Computed values

Compound	Space group	Theory	Result
orthorhombic MgCdS2	Pna2_1	HSE06	ε∞ 4.35; real part of the refractive index 2.09; birefringence 0.020; reflectivity below the band gap 0.124; electronic dipole polarizability 12.1 Å³ per formula unit
tetragonal AuI	P4_2/ncm	HSE06	ε∞ 6.07; real part of the refractive index 2.46; birefringence 0.115; reflectivity below the band gap 0.179; electronic dipole polarizability 9.57 Å³ per formula unit
trigonal SrPtIrO6	P312	r2SCAN and HSE06	ε∞ 7.00; vibrational part of the static dielectric constant 5.83; real part of the refractive index 2.65; birefringence 0.993; reflectivity below the band gap 0.204; electronic dipole polarizability 20.2 Å³ per formula unit
LiScSi2O6 clinopyroxene	C2/c	HSE06	ε∞ 2.85; minimum optical phonon frequency at q = 0 94 cm-1; frequency of the highest optical mode at the Γ point (LO–TO splitting included) 1175 cm-1